DFT results

According to r2SCAN + spin-orbit coupling, triclinic K$_{2}$GeSe$_{3}$ [P$\bar{1}$, no. 2] has a valence spin splitting of 0.00 meV, a valence spin splitting coefficient α of 0.00 eV Å, a conduction spin splitting of 0.00 meV and a conduction spin splitting coefficient α of 0.00 eV Å. According to r2SCAN+U, K4PaPu3O12 [Im-3m] has a net moment of 0.00 μB/atom. At the r2SCAN+rVV10 with HSE06 band edges level, strontium on the silver site (Sr$_{\mathrm{Ag}}$) in tetragonal In$_{3}$AgP$_{2}$Se$_{2}$ [P$\bar{4}$m2, no. 115] (at the allowed chemical potentials that minimize its formation energy) shows a formation energy with Fermi level in mid gap of 1.06 eV. According to DFT (PBEsol), a (100)-oriented surface of tetragonal NiPt$_{2}$W [I4/mmm, no. 139] (d$_{slab}$ = 3.8 Å) has a work function of 5.52 eV. At the r2SCAN meta-GGA level, orthorhombic Cu$_{10}$ScY [Pmmm, no. 47] shows an elastic constant (C11) of 225 GPa, an elastic constant (C12) of 93.2 GPa, an elastic constant (C13) of 92.0 GPa, an elastic constant (C22) of 190 GPa, an elastic constant (C23) of 91.2 GPa and an elastic constant (C33) of 190 GPa. According to r2SCAN meta-GGA, orthorhombic Pu$_{2}$NiBaS$_{4}$ [Cmcm, no. 63] has a bulk modulus of 68 GPa. At the HSE06 hybrid DFT level, Cl on S's site next to interstitial H in 2H-WS2 [P63/mmc] (remark: shallow levels aren't counted) shows a highest stable charge of 2 e and a lowest stable charge of -1 e. At the r2SCAN meta-GGA level, rhombohedral GaIn$_{6}$P$_{3}$As$_{4}$ [R3m, no. 160] shows a lowest optical phonon at the zone centre (negative if imaginary) of 28.23 cm⁻¹. According to r2SCAN with HSE06 band edges, an indium vacancy (V$_{\mathrm{In}}$) in monoclinic NbInO$_{4}$ [C2/m, no. 12] (at the allowed chemical potentials that minimize its formation energy) (remark: further charges may be stable) has a formation energy with Fermi level at valence band top (charge +2) of 2.50 eV, a formation energy with Fermi level at valence band top (charge +1) of 3.56 eV, a formation energy with Fermi level at valence band top (charge 0) of 5.47 eV, a formation energy with Fermi level at valence band top (charge -1) of 7.64 eV and a formation energy with Fermi level at valence band top (charge -2) of 8.97 eV. According to r2SCAN meta-GGA, S5Sm2Sn [Pbam] (T/K = 300) has a median free path (heat carriers) of 21 nm, a median speed (heat carriers) of 2.3 km/s and a median lifetime (heat carriers) of 8.5 ps. According to r2SCAN meta-GGA, Hf3ZnN [C2/m] has a states at the Fermi level per eV per atom of its element (Hf 5d) of 0.42, a states at the Fermi level per eV per atom of its element (Zn 3d) of 0.012 and a states at the Fermi level per eV per atom of its element (N 2p) of 0.068. According to r2SCAN meta-GGA, arsenic on the phosphorus site (As$_{\mathrm{P}}$) (next to 4 N) in orthorhombic P$_{4}$N$_{6}$O [Pnnm, no. 58] (site fraction 1/16) has a lattice constant a of 6.143 Å, a lattice constant b of 6.883 Å, a lattice constant c of 6.874 Å, a mean distance from the doped site to its 4 nearest neighbours of 1.754 Å and a change in volume per atom of 1.331 %. According to r2SCAN meta-GGA, monoclinic Pd$_{2}$SbTe$_{2}$ [C2/m, no. 12] has a reflectance (450 nm) of 64 %, a reflectance (550 nm) of 67 %, a reflectance (633 nm) of 68 % and a reflectance (650 nm) of 68 %. According to SevenNet-0 (machine-learned potential), TiVC2 [R3m] has a lowest optical phonon at the zone centre (negative if imaginary) of 139.6 cm⁻¹. At the r2SCAN+U and HSE06 level, β-Ni$_{2}$P$_{2}$O$_{7}$ shows a static permittivity of 8.2. At the r2SCAN+U level, tetragonal VRbCs$_{2}$OF$_{5}$ [I4mm, no. 107] shows a magnetisation of 0.060 T.